{"compound": "La3CoSi3", "space_group": "C2/m", "method": "r2SCAN meta-GGA", "remark": "metallic, and in good metals electrons carry most of the heat", "bulk/shear modulus ratio": 1.61, "longitudinal wave velocity [km/s]": 4.49, "transverse speed of sound [km/s]": 2.62, "average acoustic velocity [km/s]": 2.90, "Debye temperature (Θ_D) [K]": 302, "minimum lattice thermal conductivity [W m-1 K-1]": 0.66}
{"compound": "TmAu4", "space_group": "I4/m", "method": "r2SCAN meta-GGA", "remark": "metallic, and in good metals electrons carry most of the heat", "bulk/shear modulus ratio": 3.78, "longitudinal wave velocity [km/s]": 3.25, "transverse speed of sound [km/s]": 1.44, "average acoustic velocity [km/s]": 1.62, "Debye temperature (Θ_D) [K]": 182, "minimum lattice thermal conductivity [W m-1 K-1]": 0.49}